[r2SCAN+rVV10] Ga3AsSe2 (P3m1, #156): magnetic moment = 0.00 μB/formula unit
[DFT (r2SCAN)] PuBaLiO3 (P2_1/m, #11): net moment per formula unit = 0.00 μB
[r2SCAN+U] Ce2CsCl6 (P-31m, #162): net magnetic moment = 3.00 μB per formula unit
[DFT (r2SCAN)] AgPd2Fe (R-3m, #166): net moment = 3.70 μB/formula unit
[hybrid DFT (HSE06)] TiSi2O6 (P6/mcc, #192): magnetic moment per formula unit = 0.00 μB
[DFT (r2SCAN)] LaNiIr4 (P-6m2): total magnetic moment per formula unit = 0.00 μB
[DFT (r2SCAN)] Au2PtZr (Pmmn, #59): total spin moment = 0.00 μB per formula unit
[DFT (r2SCAN)] Ca3Sc2Si3O12 (Ia-3d): magnetic moment = 0.00 μB/formula unit
[PBE+U] Li8Cu3Cr2O10 (P1) (remark: another spin order may be lower): magnetic moment per formula unit = 0.99 μB
[DFT (PBEsol)] RhScSb (F-43m, #216): net moment = 0.00 μB per formula unit
[DFT (r2SCAN)] orthorhombic Ca2Si (Pnma): total magnetic moment = 0.00 μB per formula unit
[DFT (PBEsol)] Co3PdNi4 (C2/m): magnetic moment per formula unit = 7.96 μB